Crystal & Space group & Method & Wavelength (dip in reflectance) [nm] & Reflectance (dip in reflectance) [%] \\
\hline
NbRhIrGa & #119 & r²SCAN & 610 & 51 \\
YRhSn & #62 & r²SCAN & 720 & 43 \\
Cu2HgSnTeSe3 & #8 & r2SCAN+rVV10 & 440 & 29 \\
MgAu2Zn5 & #71 & r²SCAN & 490 & 72 \\
BiSnTe2 & #63 & r2SCAN+rVV10 & 670 & 64 \\
MgPt6Ga8 & #148 & r²SCAN & 660 & 42 \\
Nb3VSn2C2 & #156 & r²SCAN & 480 & 43 \\